DFT results

formula; symmetry; functional; remark; result; measured
amorphous Si50Ca29B21 oxynitride with 13% N; -; r2SCAN+rVV10; a learned potential made the glass; "P-wave velocity VP 6.05 km/s; S-wave velocity 3.33 km/s"; -
amorphous 25.6Al₂O₃·40ZnO·18.4P₂O₅·16B₂O₃; -; r2SCAN+rVV10; a learned potential made the glass; "P-wave velocity VP 5.38 km/s; S-wave velocity 3.01 km/s"; -
rhodium; Fm-3m, #225; DFT-PBE; -; "compressional wave velocity vp 6.16 km/s; transverse acoustic velocity 3.54 km/s; Debye temperature 483 K"; longitudinal speed of sound 6194 m/s (fcc), transverse speed of sound 3470 m/s, Debye temperature 478 K (from elastic constants)
amorphous 44.4B₂O₃·38.7SiO₂·16.9Y₂O₃; -; r2SCAN+rVV10; a learned potential made the glass; "P-wave velocity VP 5.51 km/s; S-wave velocity 3.00 km/s"; -
amorphous Si₀.₅₉B₀.₄₁O₀.₆₈₄N₀.₇₄₁; -; r2SCAN+rVV10; "a learned potential made the glass; the cells have voids"; "P-wave velocity VP 7.81 km/s; S-wave velocity 4.44 km/s"; -